DFT results

* rhombohedral La8Ge3Se5 [R-3m, No. 166]: r2SCAN+rVV10 ΔE_hull 4 meV/atom, E_coh 5.58 eV per atom, density of states at the Fermi level 0.28 per eV per atom, bare Sommerfeld coefficient 10.6 mJ/(mol K²), mass density 6.10 g/cm³
* tetragonal HfTiGa4Al6 [I-42m, No. 121]: PBEsol+DMFT electronic specific heat coefficient 11.04 mJ/(mol K²)